First-principles data

* AgGaSiS4 (I-4), Ga on Ag's site: r2SCAN with HSE06 band edges zero phonon line (hole capture at charge 0) 1.78 eV, relaxation energy (hole capture at charge 0) 0.63 eV, mean phonon energy (hole capture at charge 0) 30 meV, lower bound on the Huang Rhys factor (hole capture at charge 0) 21.2, classical barrier to nonradiative capture (hole capture at charge 0) 0.53 eV, emission peak if radiative (hole capture at charge 0) 1.15 eV
* Au₃NbTe₄ (P4̄3m, cubic), fluorine atom occupying a tellurium lattice site (FTe): r2SCAN+rVV10 with HSE06 band edges zero phonon line (hole capture at charge 0) 0.92 eV, relaxation energy (hole capture at charge 0) 0.31 eV, mean phonon energy (hole capture at charge 0) 24 meV, classical barrier to nonradiative capture (hole capture at charge 0) 0.31 eV, emission peak if radiative (hole capture at charge 0) 0.61 eV, emission width at 300 K (hole capture at charge 0) 0.31 eV
* C₁₁H₈ClN₃O (P1̄, triclinic): r2SCAN+rVV10 shifted to the HSE06 gap refractive index at 589 nm (at 20° from b) 1.55, refractive index at 589 nm (nearly perpendicular to the bc plane) 1.97, refractive index at 589 nm (at 29° from c) 2.27
* AgCuBi₂O₂S₂ (P4̄m2, tetragonal): rev-vdW-DF2 volume 17.0 Å³ per atom